Calculated properties

DFT (r2SCAN) run on MoIrPt (Imm2) finished: mean Mo Bader volume = 12.3 Å3, mean Ir Bader volume = 16.1 Å3, mean Pt Bader volume = 16.2 Å3
DFT (r2SCAN) run on orthorhombic Pd2PtCd (Cmmm) finished: Pd 4d PDOS per atom integrated over occupied states = 9.4, palladium 4d band centre (filled states only, Fermi level at zero) = -2.56 eV, Pt 5d PDOS per atom integrated over occupied states = 9.1, platinum 5d band centre (filled states only, Fermi level at zero) = -2.81 eV, Cd 4d PDOS per atom integrated over occupied states = 10, cadmium 4d band centre (filled states only, Fermi level at zero) = -8.94 eV
DFT-PBEsol run on Sc6WSb2 (P31m), Mg substituting for Sc (11-fold site), 1 in 18 (remark: doubtful) finished: substitutional energy = 0.97 eV
DFT (LDA) run on monoclinic GaGeS (C2/m) finished: atomic volume = 21.6 Å3/atom
EV93 run on Pb4SnSTe4 (I4/mmm) finished: electron effective mass m* = 0.29 mₑ
r²SCAN+rVV10 run on tetragonal Cu2MgSnTe4(101) slab (I-42m), top layer half a layer of Mg, then Te finished: half the trace of the surface stress tensor (tensile positive) = -0.1 N/m
r²SCAN+U run on FeTiO3F (P41) finished: magnetization M = 0.00 μB per atom
DFT (r2SCAN) run on cubic Co22B6Sb (Fm-3m) finished: zz component of the B electric-field-gradient tensor in its principal axis system = 0.59 ×10²¹ V/m², EFG asymmetry parameter η at the B site = 0.00, size of the B NMR quadrupolar coupling CQ = 0.576 MHz, maximum boron nuclear quadrupole resonance (NQR) frequency = 0.288 MHz, zz component of the Sb electric-field-gradient tensor in its principal axis system = 0.00 ×10²¹ V/m²